Task: estimate the r²SCAN+rVV10 result for a rhombohedral AlF3(10-14)/rhombohedral KLuS2(10-14) junction.
Answer: separation work 0.74 J/m², shortest interatomic distance across the interface 2.15 angstrom and interfacial dipole energy 2.55 eV

Q: What does HSE06 give for Li3PTeSe3 [Cm]?
A: The formation energy is -0.79 eV atom⁻¹.

Q: What does r²SCAN give for neutral antisite Zr on the Nb sublattice in Zr2TiNbN4 [P-6m2] (72-atom cell, from the pure elements)?
A: The E_f is -1.19 eV.

Task: estimate the r²SCAN result for Sr3CaRhO6 [R-3c].
Answer: shear modulus 62 GPa and Young's modulus of elasticity 157 GPa

Task: estimate the PET-MAD-S 1.6 (machine-learned potential) result for Zr6NiGa2 [P-62m].
Answer: lowest zone-center optical phonon frequency (negative if imaginary) 100.6 1/cm

Q: What does r²SCAN give for Y4InGaO [Cmcm]?
A: The interband ε_2 at 0.5 eV is 27, the interband ε_2 at 0.75 eV is 28, the interband ε_2 at 1 eV is 36, the interband ε_2 at 1.25 eV is 33, the interband ε_2 at 1.5 eV is 26 and the interband ε_2 at 2 eV is 14.

Q: What does r²SCAN+rVV10 give for C6H4HgN4S2 [C2/c]?
A: The electron effective mass along a direction 7° from the reciprocal axis c* is 3.0 mₑ, the electron m* (∥ b) is 6.3 mₑ and the electron m* at 7° relative to the a axis is 6.5 mₑ.

Task: estimate the the study of adsorption in HSE06 (starting from r²SCAN's structures) result for the (001) surface of Hf2CoGe2 [C2/m].
Answer: HSE06 ΔE_ads(O) -1.368 eV

Task: estimate the r²SCAN result for Bi4NiS7 [C2/m].
Answer: hole effective mass m_h* at 16° to the [10−1] axis 0.91 mₑ, hole effective mass along the b axis 2.1 mₑ and hole effective mass m_h* at 20° to the [101] axis 2.4 mₑ

Task: estimate the r²SCAN with HSE06 band edges result for a Ge-on-B substitution in β-Y(BH4)3.
Answer: number of unpaired electrons in the +1 charge state 0.00, number of unpaired electrons in the 0 charge state 1 and number of unpaired electrons in the -1 charge state 0.00

Task: estimate the HSE06+SOC result for electron carriers in K2SnO2 [P212121].
Answer: thermoelectric power at 300 K and a carrier density of 1e+18 cm⁻³ -581 μV/K, thermoelectric power at 300 K and a carrier density of 1e+19 cm⁻³ -385 μV/K, thermoelectric power at 300 K and a carrier density of 1e+20 cm⁻³ -209 μV/K and thermoelectric power at 300 K and a carrier density of 1e+21 cm⁻³ -90 μV/K

Q: What does HISS give for La2NiGaC [P4/mmm]?
A: The atomic volume is 21.3 Å³ per atom.

Q: What does optB88-vdW give for TiCuZnGe [Pmmm]?
A: The atomic volume is 14.5 Å³ per atom.

Q: What does LC-ωPBE give for Lu2S2Se [Immm]?
A: The calculated band-gap energy is 7.28 eV.

Q: What does HSE06+SOC give for electrons in BaMgSnSb2 [Cmc21]?
A: The thermoelectric power at 600 K and a carrier density of 1e+18 cm⁻³ is -8 μV/K, the thermoelectric power at 600 K and a carrier density of 1e+19 cm⁻³ is -9 μV/K, the thermoelectric power at 600 K and a carrier density of 1e+20 cm⁻³ is -12 μV/K and the thermoelectric power at 600 K and a carrier density of 1e+21 cm⁻³ is -26 μV/K.

Task: estimate the r²SCAN shifted to the HSE06 gap+SOC result for LaAu3(CN)6·3H2O [P63/mcm].
Answer: index of refraction at 589 nm for light polarized perpendicular to the c-axis 2.61 and refractive index at 589 nm for light polarized along c 2.14

Q: What does r²SCAN+SOC give for FeCo14Ni [Amm2]?
A: The m_orb(Ni) for M ∥ b is 0.039 μ_B and the m_orb(Ni) for M ∥ c is 0.039 μ_B.

Task: estimate the r²SCAN+U result for Ni2FeO4 [Fd-3m].
Answer: atomic volume 10.1 Å³ per atom

Task: estimate the r²SCAN+rVV10 result for SrEuPBr [R3m].
Answer: magnetic moment per atom 1.75 μB per atom

Q: What does r²SCAN give for a substitutionally disordered alloy of SrNb0.25Ge0.75O3 [Pm-3m]?
A: The formation energy is -2.60 eV atom⁻¹.

Q: What does r²SCAN+U give for Co5AlO8 [R-3m]?
A: The u_rms,∥c(Co, 298 K) is 0.055 angstrom, the root-mean-square displacement of cobalt perpendicular to the c axis at 298 K is 0.056 angstrom, the u_rms,∥c(Al, 298 K) is 0.053 angstrom, the root-mean-square displacement of aluminum perpendicular to the c axis at 298 K is 0.060 angstrom, the u_rms,∥c(O, 298 K) is 0.062 angstrom and the root-mean-square displacement of oxygen perpendicular to the c axis at 298 K is 0.063 angstrom.

Task: estimate the r²SCAN+rVV10 with HSE06 band edges result for a F vacancy in Te2O3F2 [P-1] (site 2i at 0.39 0.8 0.52, in the growth that favours it most) (remark: further charges may be stable).
Answer: formation energy with the Fermi level at midgap 0.72 eV

Q: What does r²SCAN give for Mg2RhAg2 [Cmmm]?
A: The unscreened intraband plasma energy is 5.90 eV, the minimum Drude plasma frequency over polarization directions is 5.59 eV, the lowest plasmon frequency is 7.44 eV, the quasi-static Q_LSPR (−ε_1/ε_2) at 633 nm is 0.89, the α_s (opaque sample) is 30 % and the fraction of daylight transmitted by a 10-nm-thick film is 33 %.

Q: What does r²SCAN give for ScAgAu2 [Pmmn]?
A: The ρλ figure of merit along the worst transport axis is 17.2 ×10⁻¹⁶ Ω m².